{"formula": "trigonal GeSSe", "sg": "P3m1, No. 156", "xc": "PET-MAD-S 1.6+D3(BJ) (machine-learned potential)", "unit cell volume [Å³]": 63.40, "number of atoms in the cell": 3, "volume per atom [Å³]": 21.13}
{"formula": "hexagonal Lu4SnC2P", "sg": "P-6m2, No. 187", "xc": "BEEF-vdW", "cell volume [Å³]": 157.8, "number of formula units Z": 1}
{"formula": "half-Heusler YNiSb", "xc": "HSEsol", "unit cell volume [Å³]": 244.9, "number of formula units Z": 4}
{"formula": "Ni3In2", "sg": "P63/mmc", "xc": "DFT (PBEsol)", "unit cell volume (Z = 4) [Å³]": 296.9}